First-principles data

* melt-quenched amorphous GeAsTeSe (atomic ratio Ge:As:Te:Se = 10:5:40:45): r²SCAN+rVV10 (remark: a learned potential made the glass; its conductivities tend to be high) Cahill-Pohl minimum thermal conductivity at 300 K 0.24 W/(m K), Cahill-Pohl minimum thermal conductivity at high temperature 0.24 W/(m K), longitudinal speed of sound 2.11 km/s, transverse speed of sound 1.16 km/s